Calculated properties

compound & symmetry & system & functional & net magnetic moment μ [μB per atom] \\
\hline
Sr6TiRu2O12 & C2/m & - & r2SCAN meta-GGA & 0.0 \\
ZnInGaTe4 & I-4 & - & r2SCANh & 0.0 \\
Rb$_2$MnBr$_4$ & Fmmm & +2% strain applied along the [001] axis & optPBE-vdW & 0.0 \\
LaMg$_4$Zn$_2$ & Cmmm & - & r2SCAN meta-GGA & 0.0 \\
boron monoselenide & P$\bar{3}$m1 & - & vdW-DF-cx & 0.0 \\
CuFeBr$_2$I$_2$ & P1 & (001)-plane biaxial strain: +2% & r2SCAN meta-GGA & 0.0 \\
C8H24FeN2Se10Sn4 & I-4 & - & r2SCAN+rVV10 & 0.1 \\
Ce$_2$ReC$_2$ & Pnma & - & r2SCAN meta-GGA & 0.0 \\
Y$_2$NpS$_3$ & I4/mmm & - & r2SCAN meta-GGA & 0.0 \\
SrTe$_2$ & I4/mcm & - & r2SCAN+U+rVV10 & 0.0 \\
MoSb$_2$O$_6$ & Fmm2 & - & r2SCAN+U & 0.0 \\
Gd$_6$Co$_2$Ga & Immm & - & r2SCAN meta-GGA & 0.0 \\